{"formula": "alpha-SnS", "sg": "Pnma", "case": "+1% biaxial strain in the (100) plane", "xc": "r2SCAN", "strain energy [meV atom⁻¹]": 1.067, "average in-plane normal stress (+ tensile, − compressive) [GPa]": 0.695}
{"formula": "As₂HfTi", "sg": "#186", "xc": "r2SCAN", "formation energy [eV/atom]": -1.11}
{"formula": "Cl₂FInV", "sg": "#123", "xc": "r²SCAN+U", "m_e* [m_e]": 0.29}
{"formula": "BaF₈Na₂Np", "sg": "#119", "xc": "r2SCAN", "net spin moment [Bohr magnetons per atom]": 0.25}
{"formula": "AgBr₄HgIn", "sg": "#12", "xc": "r²SCAN+rVV10", "principal component of the electric field gradient at the silver site [×10²¹ V/m²]": -3.68, "principal component of the electric field gradient at the indium site [×10²¹ V/m²]": 6.13, "EFG asymmetry (In)": 0.37, "size of the In NMR quadrupolar coupling C_Q [MHz]": 114, "max. NQR freq. (In) [MHz]": 18.8}
{"formula": "B2 YAg(100)/cubic TaN(100) interface", "xc": "r²SCAN+rVV10", "W_sep [J/m²]": 2.88, "closest atomic contact across the interface [Å]": 2.35, "work function difference (YAg minus TaN) [eV]": 0.407}
{"formula": "Cu2GaAlSe4", "sg": "I-42m", "case": "Cu vacancy, in the growth that favours it most", "xc": "r²SCAN with HSE06 band edges", "formation energy with the Fermi level at midgap [eV]": -0.27}
{"formula": "Nb3S4", "sg": "C2/m", "xc": "r2SCAN", "V/N [Å³ per atom]": 18.0}